Calculated properties

Y2Co5Ni5 (Pmmm), Pt substitutional on Ni (next to 4 Co and 4 Ni), 1/10 substitution / HSE06 (remark: doubtful: the cells may be in different spin or electronic states, so their differences needn't come from the stated change) / substitutional energy: -1.2 eV
silver(I) tricyanomethanide (AgC4N3) (Ima2), Hg substitutional on Ag, 1/4 substitution / BEEF-vdW (remark: doubtful: it relaxed to a cell whose proportions differ from the given one's by over 8%) / substitutional energy: 1.2 eV
RhSn2 (I4/mcm), Zr substitutional on Rh, 1/8 substitution / MS1 (remark: doubtful: it includes the strain energy of another functional's geometry) / substitutional energy: 0.7 eV